Simulation summary

α-AuO₂F₆, pressurized to 3 GPa
functional: r2SCAN+D3(BJ)
lowest Γ-point phonon frequency excluding acoustic modes (imaginary reported as negative): 119.9 cm^-1